DFT results

formula & space group & method & weighted surface energy ⟨γ⟩ from the Wulff construction (slabs optimised with an ML potential, not with DFT) [J/m2] & percentage area of the dominant form in the equilibrium habit, from slabs optimised with a machine-learned interatomic potential and not DFT [%] & flatness of the Wulff construction from slabs optimized with a machine-learned interatomic potential and not with DFT & elongation of the equilibrium crystal shape from slabs relaxed with a machine-learned potential rather than DFT & equilibrium morphology sphericity (slabs optimised by ML potential, not by DFT) \\
\hline
NaHf2RuBi2 & P4/mmm & a learned potential, on slabs that it relaxed and DFT didn't & 0.59 & 61 & 1.47 & 1 & 0.87 \\
trigonal CsBaAu$_{2}$Sb$_{2}$ & P-3m1 & a learned potential, on slabs that it relaxed and DFT didn't & 0.57 & 24 & 1.43 & 1 & 0.94 \\